Simulation summary

Crystal  Space group  Theory  Remark  Result
TiO2  P3221  MACE-MPA-0+D3(BJ) (machine-learned potential)  -  volume of the conventional unit cell 167.9 Å³; number of atoms in the cell 9; volume per atom 18.66 Å³
BaSbO3  R-3, rhombohedral  BEEF-vdW  -  cell volume V (hexagonal axes, Z = 6) 472.6 Å³
2H-AgNiO2  P63/mmc  MACE-MPA-0 (machine-learned potential)  -  unit-cell volume (8 atoms) 94.81 Å³
SrScSn  P4/nmm, tetragonal  GAM  doubtful: it relaxed to a cell whose proportions differ from the given one's by over 8%  unit-cell volume 196.8 Å³; number of formula units Z 2
Mg4AlGa3As4O4  P1, triclinic  HSE06  -  unit cell volume 268.9 Å³; number of formula units Z 1
BaTiRuP2  I-4m2, tetragonal  r2SCAN  -  unit-cell volume (Z = 2) 205.6 Å³; volume per atom 20.56 Å³
LuAg2In  I4/mmm, tetragonal  HSE06  -  cell volume 164.8 Å³; number of atoms in the cell 8
CaLu2Te2Br4  C2/m  r²SCAN+rVV10  -  cell volume 595.8 Å³; number of formula units Z 2
TiTaAl2  P2/m, monoclinic  r2SCAN  -  volume of the conventional unit cell (Z = 1) 67.17 Å³; volume per atom 16.79 Å³
tetragonal PbTiO3  P4mm, tetragonal  PET-OMAD-S (machine-learned potential)  doubtful: it relaxed to a cell whose proportions differ from the given one's by over 8%  unit cell volume 63.20 Å³; number of formula units Z 1
Al5PSb4  R3m, rhombohedral  PET-MAD-S 1.6+D3(BJ) (machine-learned potential)  -  cell volume (hexagonal axes) 815.4 Å³; number of formula units Z 3; volume per atom 27.18 Å³
AgAs2  Pa-3, cubic  MACE-MPA-0 (machine-learned potential)  -  volume of the unit cell (12 atoms) 260.0 Å³
SrSn3Te4  Pm-3m, cubic  PBEsol  -  cell volume V 260.2 Å³; number of formula units Z 1; volume per atom 32.53 Å³
MgBeCd4Se2Te4  C2, monoclinic  PBEsol  -  cell volume V (Z = 2) 706.6 Å³
chalcopyrite AgAlTe2  -  WC  -  cell volume (16 atoms) 480.9 Å³; volume per atom 30.05 Å³
Sr13Ni2  P-1, triclinic  r2SCAN  -  unit cell volume (15 atoms) 731.7 Å³